Task: estimate the r²SCAN+rVV10 result for vacancy-ordered double perovskite ZrCs2Cl6.
Answer: CV,m at 50 K 101.7 J/(mol K), CV,m at 100 K 160.2 J/(mol K), CV,m at 200 K 201.6 J/(mol K), CV,m at 298 K 213.3 J/(mol K), CV,m at 600 K 221.4 J/(mol K) and CV,m at 1000 K 223.2 J/(mol K)

Task: estimate the r2SCAN result for Y2CS (R-3m).
Answer: CV,m at 50 K 14.4 J/(mol K), CV,m at 100 K 45.2 J/(mol K), CV,m at 200 K 76.4 J/(mol K), CV,m at 298 K 87.6 J/(mol K), CV,m at 600 K 96.4 J/(mol K) and CV,m at 1000 K 98.4 J/(mol K)

Q: What does r2SCAN give for CrRhAs (P-62m)?
A: The CV,m at 50 K is 19.5 J/(mol K), the CV,m at 100 K is 46.8 J/(mol K), the CV,m at 200 K is 65.4 J/(mol K), the CV,m at 298 K is 70.2 J/(mol K), the CV,m at 600 K is 73.8 J/(mol K) and the CV,m at 1000 K is 74.4 J/(mol K).

Q: What does r²SCAN+rVV10 give for Ca3P2 (Ia-3)?
A: The CV,m at 50 K is 25.0 J/(mol K), the CV,m at 100 K is 68.5 J/(mol K), the CV,m at 200 K is 104.5 J/(mol K), the CV,m at 298 K is 115.0 J/(mol K), the CV,m at 600 K is 122.0 J/(mol K) and the CV,m at 1000 K is 124.0 J/(mol K).
Measurements on Ca3P2 (phase not stated) find a heat capacity of 27.8 cal/(mol K) (298.15 K).

Q: What does r2SCAN give for Pt2FeO6 (P-31m)?
A: The CV,m at 50 K is 22.5 J/(mol K), the CV,m at 100 K is 63.9 J/(mol K), the CV,m at 200 K is 128.7 J/(mol K), the CV,m at 298 K is 167.4 J/(mol K), the CV,m at 600 K is 207.0 J/(mol K) and the CV,m at 1000 K is 217.8 J/(mol K).

Task: estimate the r2SCAN result for tetragonal double perovskite GaSr2SbO6.
Answer: CV,m at 50 K 34 J/(mol K), CV,m at 100 K 93 J/(mol K), CV,m at 200 K 165 J/(mol K), CV,m at 298 K 200 J/(mol K), CV,m at 600 K 234 J/(mol K) and CV,m at 1000 K 244 J/(mol K)

Task: estimate the r2SCAN result for InBiO3 (Pnma).
Answer: CV,m at 50 K 25.5 J/(mol K), CV,m at 100 K 54.5 J/(mol K), CV,m at 200 K 89.5 J/(mol K), CV,m at 298 K 105.0 J/(mol K), CV,m at 600 K 119.0 J/(mol K) and CV,m at 1000 K 122.5 J/(mol K)

Q: What does r2SCAN give for Ca9O2F14 (P-3)?
A: The CV,m at 50 K is 72 J/(mol K), the CV,m at 100 K is 252 J/(mol K), the CV,m at 200 K is 462 J/(mol K), the CV,m at 298 K is 540 J/(mol K), the CV,m at 600 K is 600 J/(mol K) and the CV,m at 1000 K is 615 J/(mol K).